Calculated properties

At the DFT (PBEsol) level, Ni₃In₄Sn (P4mm, No. 99) (remark: doubtful) shows a near-Fermi-level density of states (DOS, window half-width ≈ 0.2 eV) of 0.479 states/eV per atom.
At the AM05 level, Sc4Ta4Sn3Ge (I4mm) shows a calculated energy band gap of 0.00 eV.